Crystal & Space group & System & Theory & Lattice volume expansion due to a single bromine interstitial [Å^3] & Change in the cell's net magnetic moment due to a single bromine interstitial [μB] \\
\hline
Zr5N6 & C2/m & interstitial Br & r²SCAN & 12.5 & 0.00 \\